Compound; Symmetry; Theory; Remark; Result
Sr3Ga2O6; P1; r2SCAN0; -; "conventional cell volume 525.7 Å³; number of atoms in the cell 33"
Ag2S; Cmcm; DFT (r2SCAN); -; "conventional cell volume 245.1 Å³; number of formula units Z 4"
Sr2SnO4; Fddd; DFT (r2SCAN); -; conventional cell volume (56 atoms) 989.0 Å³
ScRh5Ga4; P4/mmm; DFT (r2SCAN); -; "conventional cell volume 141.0 Å³; number of atoms in the cell 10"
B1 YN; -; rev-vdW-DF2; -; "conventional cell volume 116.5 Å³; number of formula units Z 4; volume per atom 14.56 Å³"
Pd4Sb; R-3m; DFT (r2SCAN); -; "conventional cell volume (hexagonal axes, 60 atoms) 958.2 Å³; volume per atom 15.97 Å³"
Ba6MgAu2; Immm; DFT (r2SCAN); -; "conventional cell volume 1586 Å³; number of atoms in the cell 36; volume per atom 44.05 Å³"
Mo3WO8; Pm-3m; optB88-vdW; doubtful: a missing or small moment may come from starting with too little spin, or none; "conventional cell volume 120.6 Å³; number of atoms in the cell 12; volume per atom 10.05 Å³"
MgZr3Sn3O13; P63; hybrid DFT (HSE06); -; "conventional cell volume (40 atoms) 485.2 Å³; volume per atom 12.13 Å³"
CuGe2As3; Cm; SOGGA; -; conventional cell volume (12 atoms) 259.7 Å³
AgScSn2S6; C2/m; DFT (PBEsol); -; "conventional cell volume 441.6 Å³; number of atoms in the cell 20; volume per atom 22.08 Å³"
Sn2SeS; P21/m; r2SCAN+rVV10; -; "conventional cell volume 207.2 Å³; number of formula units Z 2"
La4PtSe3; Cmmm; r2SCAN+rVV10; -; conventional cell volume (Z = 2) 452.0 Å³
BiMg6ScO9; P21/m; r2SCAN+U; -; "conventional cell volume 399.8 Å³; number of formula units Z 2; volume per atom 11.76 Å³"
MgMnVO4; Imma; r2SCAN+U; -; conventional cell volume (28 atoms) 304.4 Å³
BaTaSbO6; P312; DFT (PBEsol); -; conventional cell volume (Z = 1) 141.3 Å³